Pd5AlI2 in I4/mmm
functional: r2SCAN+rVV10
calculated density: 8.29 g/cc
energy relative to competing phases: 9 meV/atom
atomization energy per atom: 4.02 eV per atom
N(EF): 0.33 per eV per atom
experiment: density 8.405 g/cm³ (single crystal, X-ray density, X-ray diffraction)